Calculated properties

* C11H16N2O2SiW (P-1): r2SCAN+rVV10 shifted to the HSE06 gap refractive index at long wavelengths 1.91, electronic permittivity 3.66, refractive index at 589 nm 2.02, birefringence at long wavelengths 0.279, birefringence at 589 nm 0.411, Abbe number 9.3
* La2CuAu2 (Immm): r2SCAN, with independent particles film's extinction coefficient k at 193 nm 1.99, film's refractive index n at 193 nm 1.49
* Sr2RhAg3Sn4 (P-4m2): DFT-r2SCAN field gradient Vzz (Sr) -0.81 ×10²¹ V/m², field gradient's asymmetry (Sr) 0.31, quadrupole coupling size (Sr) 5.95 MHz, highest NQR line (Sr) 0.984 MHz, field gradient Vzz (Rh) -0.12 ×10²¹ V/m², field gradient's asymmetry (Rh) 0.00
* zinc-blende magnesium selenide: QSGW calculated band gap 5.0 eV [experiment: band gap 4.05 eV (zinc blende, 300 K)]
* X2 phase YSO, O-site vacancy, Wyckoff position 8f (0.09, 0.5, 0.14): r2SCAN with HSE06 band edges (remark: further charges may be stable) unpaired electrons (charge +2) 0.00, unpaired electrons (charge 0) 0.00, unpaired electrons (charge -1) 1, unpaired electrons (charge -2) 0.00
* Pd₈Au₂P (Immm, orthorhombic): DFT-r2SCAN field gradient Vzz (P) 7.53 ×10²¹ V/m², field gradient's asymmetry (P) 0.18
* Ga₃Al₄P₇ (R3m, rhombohedral), constrained to the Ga₃Al₄As₇ lattice: DFT-r2SCAN mean distance to the nearest neighbour 2.455 Å, mean distance from the P site to its 4 nearest neighbours 2.457 Å
* C₂₀H₁₂CuN₂O₄ (C2/c, monoclinic), neutral O-site vacancy, Wyckoff position 8f (0.09, 0.48, 0.22), in the O-rich limit: r2SCAN+rVV10 formation energy 4.1 eV
* Ru2GeSi (P4/mmm): DFT-r2SCAN mean Bader charge (Ru) -0.54 e, mean Bader charge (Ge) 0.44 e, mean Bader charge (Si) 0.63 e
* TiVMo₂ (F-43m, cubic): DFT-r2SCAN states at the Fermi level per eV per atom of its element (Ti 3d) 0.92, states at the Fermi level per eV per atom of its element (V 3d) 1.01, states at the Fermi level per eV per atom of its element (Mo 4d) 0.51
* ordered Bi₂Te₁.₅Se₁.₅ (R3m, rhombohedral): r2SCAN+rVV10 bulk over shear modulus 1.63, longitudinal sound speed 2.75 km/s, transverse sound speed 1.59 km/s, mean sound speed 1.77 km/s, Debye temperature 166 K, minimum lattice thermal conductivity 0.33 W/(m K)
* alpha-PbO2-type GeO2 (Pbcn): DFT-r2SCAN electron Frohlich coupling 1.04, electron polaron binding 93 meV, electron polaron mass 0.30 m_e, hole Frohlich coupling 3.64, hole polaron binding 341 meV, mean longitudinal polar phonon 88 meV